Computed values

- SrSbO2Br (space group Cmcm, no. 63): DFT-r2SCAN electrons per atom (filled shells, Br 4p) 5.7, band centre from the valence band top (filled shells, Br 4p) -2.39 eV
- C14H22N8O12 (space group P-1, no. 2): r2SCAN+rVV10 electrons per atom (filled shells, N 2p) 2.6, band centre from the valence band top (filled shells, N 2p) -7.43 eV